Calculations on cubic perovskite sodium metaantimonate with DFT-r2SCAN yield a unit cell volume of 59.30 Å³ and a number of formula units Z of 1.

With DFT-r2SCAN, we obtain for K4PdSn4 (I222) a unit cell volume (Z = 2) of 650.5 Å³.